Simulation summary

compound; space group; theory; result
Co2ZrGe; Fm-3m; r²SCAN; volume of the conventional unit cell (16 atoms) 219.8 Å³
CdGaF5; C2/c; HSEsol; unit cell volume (Z = 4) 376.3 Å³
RbBiSTe; R3m; LDA; "unit cell volume (hexagonal axes) 381.2 Å³; number of atoms in the cell 12"
Ti3Sn5O16; C2; rigid-ion Morse (force field); "unit cell volume 542.7 Å³; number of formula units Z 2"
Ca2ScVO6; R3; r²SCAN; volume of the unit cell (hexagonal axes, Z = 3) 347.7 Å³
Sr5Ca3; Cmmm; r²SCAN; "unit cell volume 821.6 Å³; number of atoms in the cell 16"
NaInGeS4; P63; PET-OMAD-S (machine-learned potential); unit cell volume (Z = 2) 401.4 Å³
Na3Tl3CrBr8; C2/m; r2SCAN+U+rVV10; unit cell volume (Z = 2) 941.1 Å³
Sc2HfZn8; C2/m; r²SCAN; unit cell volume (22 atoms) 355.3 Å³
Cu3AlTe4; I-42m; r2SCAN+rVV10; "unit cell volume 412.3 Å³; number of atoms in the cell 16; volume per atom 25.77 Å³"
niobium ditelluride (NbTe2); P63/mmc; r2SCAN+D3(BJ); "conventional cell volume 318.1 Å³; number of atoms in the cell 12"
Zn3CdTe4; Amm2; SOGGA11; "cell volume V 547.9 Å³; number of formula units Z 2; volume per atom 34.25 Å³"
LiAg3Al4O8; C2; PBEsol; volume of the conventional unit cell (Z = 2) 396.3 Å³
Fe14AlPb; Cmmm; PBEsol; "unit-cell volume (32 atoms) 377.8 Å³; volume per atom 11.80 Å³"
Sc4Ga3Ge; Pmm2; PBEsol; "cell volume V 154.3 Å³; number of formula units Z 1"
SrCaSb2S4F2; P21; r2SCAN+rVV10; "cell volume V 440.4 Å³; number of formula units Z 2"